Within DFT-r2SCAN, Zn3ScAlO6 in R3m is found to have a longitudinal e_max of 0.29 C/m2, an effective d_33 along the optimum direction of 1.9 pC/N, a maximum shear piezoelectric coefficient d of 3.5 pC/N, a magnitude of d_h of 0.0 pC/N, a maximum longitudinal piezoelectric voltage coefficient of 18.6 mV m/N and a highest electromechanical coupling constant K² (thickness mode) of 0.3 %.
Al4GaAgS8 in P-42m was studied in DFT-r2SCAN, where its longitudinal e_max equals 0.16 C/m2, its effective d_33 along the optimum direction equals 3.0 pC/N, its maximum shear piezoelectric coefficient d equals 6.2 pC/N, its magnitude of d_h equals 0.0 pC/N, its maximum longitudinal piezoelectric voltage coefficient equals 45.4 mV m/N and its highest electromechanical coupling constant K² (thickness mode) equals 0.5 %.